Simulation summary

Q: What does DFT (r2SCAN) give for Mn₂AuC (space group R3̄m, rhombohedral)?
A: The volume is 12 Å³ per atom.

Task: estimate the SG4 result for Zn₃CdIn₂P₂N₈ (space group P1, triclinic).
Answer: calculated smallest direct gap 1.061 eV

Q: What does r2SCAN shifted to the HSE06 gap give for Sm3(BO3)S3 (space group P-1)?
A: The refractive index at 589 nm (at 14° from c) is 2.37, the refractive index at 589 nm (at 17° from a) is 2.42 and the refractive index at 589 nm (at 12° from b) is 2.45.

Task: estimate the r2SCAN+rVV10 result for Cs4VTe4 (space group P42/nmc).
Answer: volume 48 Å³ per atom

Task: estimate the DD-RSH-CAM result for O substituting for As (O_As) in BeAs₂ (space group C2/c, monoclinic) (Wyck. 8f, x/a = 0.17, y/b = 0.06, z/c = 0.93).
Answer: transition level above valence band (0/-1) 0.35 eV, transition level below conduction band (0/-1) 0.65 eV, transition level above valence band (-1/-2) 0.87 eV and transition level below conduction band (-1/-2) 0.13 eV

Q: What does DFT (r2SCAN) give for Zr₉Mo₄Ir (space group P6₃/mmc, hexagonal)?
A: The mean interband ε2 from 800 to 2500 nm is 61.

Task: estimate the DFT (r2SCAN) result for Sc4VRu5 (space group P4/mmm).
Answer: unscreened plasma energy of free electrons 5.54 eV, least unscreened plasma energy over polarisations 3.78 eV, lowest plasmon 11.03 eV, sunlight absorbed by an opaque piece 40 %, daylight through a 10 nm film 21 % and width of hyperbolic range 0.00 eV

Q: What does PBE0 give for the Zr-F pair (Zr_La–F_O) in A-La₂O₃ (remark: a level of Zr_La(0) may be missing)?
A: The binding energy (positive if they attract) (F_O(+1) + Zr_La(0) → F_O–Zr_La(+1)) is 0.21 eV.